compound, space group, system, theory, remark, result
TiAl2Si (titanium aluminum silicide), I-4m2, at the lattice parameters of ZrAl2Si, TPSS, -, density of states within about 0.2 eV of the Fermi level 0.296 states/eV per atom; mean Fermi velocity 2.871 10⁵ m/s
Ta2Ge (tantalum germanide), I4/mcm, at the lattice parameters of Hf2Ge, hybrid DFT (HSE06), -, density of states within about 0.2 eV of the Fermi level 0.473 states/eV per atom
Ti2Pt3Zn intermetallic, C2/m, "(100)-oriented surface, film 8.2 angstroms in thickness", WC, -, density of states within about 0.2 eV of the Fermi level 0.688 states/eV per atom; spin polarisation near the Fermi level 19.50 %; largest spin moment on one atom 0.379 μB
La2Ni3 intermetallic, Cmce, -, DFT (LDA), -, density of states within about 0.2 eV of the Fermi level 0.829 states/eV per atom
Zr3CoSi2, Pnma, "(001) surface, 10.3 Å film", DFT (r2SCAN), -, density of states within about 0.2 eV of the Fermi level 0.770 states/eV per atom
Pt5NiPdSi2 (platinum nickel palladium silicide), I-4m2, -, DFT (PBEsol), -, density of states within about 0.2 eV of the Fermi level 0.664 states/eV per atom
Zr2AuGa3 intermetallic, R-3m, -, HSE12, -, density of states within about 0.2 eV of the Fermi level 0.283 states/eV per atom
MoNb intermetallic, Fd-3m, at the lattice parameters of TaNb, hybrid DFT (HSE06), -, density of states within about 0.2 eV of the Fermi level 0.660 states/eV per atom
CoSn8 intermetallic, P-62m, "(10-10)-oriented surface, film 6.9 angstroms in thickness", DFT (r2SCAN), doubtful, density of states within about 0.2 eV of the Fermi level 0.469 states/eV per atom
In3Ga2AsSb4, R3m, "under biaxial strain of +1% in the (0001) plane, other dimensions fixed", DFT (PBEsol), -, "density of states within about 0.2 eV of the Fermi level 0.048 states/eV per atom; energy relative to the unstrained cell 2.032 meV/atom; mean in-plane stress, positive in tension 1.085 GPa"
MnNi7, P-6m2, -, BEEF-vdW, -, density of states within about 0.2 eV of the Fermi level 1.388 states/eV per atom; spin polarisation near the Fermi level -71.14 %; largest spin moment on one atom 3.213 μB
TiIrGe, P-6m2, "+1.5% uniaxial strain along [0001], other dimensions held", DFT (PBEsol), -, "density of states within about 0.2 eV of the Fermi level 0.700 states/eV per atom; mean Fermi velocity 4.010 10⁵ m/s; energy relative to the unstrained cell 3.789 meV/atom; uniaxial stress, positive in tension 5.144 GPa"
L12 TiPd3, Pm-3m, uniaxial [111] strain of -1.2%, HSE12s, -, density of states within about 0.2 eV of the Fermi level 0.240 states/eV per atom; mean Fermi velocity 5.561 10⁵ m/s
AuPd3, Cmmm, -, WC, -, density of states within about 0.2 eV of the Fermi level 1.486 states/eV per atom; mean Fermi velocity 2.762 10⁵ m/s
NiGe, P4/nmm, "(001) surface, 9.6 Å film", HSEsol+SOC, doubtful, density of states within about 0.2 eV of the Fermi level 0.446 states/eV per atom
Tl2PdSe2 (thallium palladium selenide), Immm, -, DFT (r2SCAN), -, density of states within about 0.2 eV of the Fermi level 0.106 states/eV per atom
B2 CoGa, Pm-3m, uniaxial [001] strain of +2.4%, DFT (PBEsol), -, "density of states within about 0.2 eV of the Fermi level 0.592 states/eV per atom; mean Fermi velocity 2.928 10⁵ m/s; energy relative to the unstrained cell 0.928 meV/atom; uniaxial stress, positive in tension 1.147 GPa"
V4GeSiN2, P-6m2, -, DFT (PBEsol), -, density of states within about 0.2 eV of the Fermi level 0.848 states/eV per atom; shear modulus (Hill average) 100.6 GPa; Young's modulus (Hill average) 261.0 GPa; elastic constant C11 311.0 GPa; elastic constant C12 149.8 GPa; elastic constant C13 169.5 GPa
Ag3Pd5 intermetallic, Imm2, -, DFT (r2SCAN), -, density of states within about 0.2 eV of the Fermi level 0.801 states/eV per atom
V3PdCu intermetallic, I4mm, under biaxial strain of +3% in the (001) plane, DFT (r2SCAN), -, "density of states within about 0.2 eV of the Fermi level 0.803 states/eV per atom; energy relative to the unstrained cell 17.14 meV/atom; mean in-plane stress, positive in tension 6.990 GPa"
HfZn2 intermetallic, P-3m1, -, hybrid DFT (HSE06), -, density of states within about 0.2 eV of the Fermi level 0.314 states/eV per atom
BaZrPd2Sb2 (barium zirconium palladium antimonide), P-3m1, -, SCAN, -, density of states within about 0.2 eV of the Fermi level 0.447 states/eV per atom
ordered Ta0.5Nb0.5W3, P4/mmm, under biaxial strain of +2% in the (001) plane, DFT (PBEsol), "doubtful: the k-mesh, or the interpolation on it, may be too coarse", density of states within about 0.2 eV of the Fermi level 0.368 states/eV per atom
GdMnRuGe2 (gadolinium manganese ruthenium germanide), I-4m2, under biaxial strain of +3% in the (001) plane, DFT (r2SCAN), -, density of states within about 0.2 eV of the Fermi level 0.297 states/eV per atom; spin polarisation near the Fermi level -34.48 %; largest spin moment on one atom 6.883 μB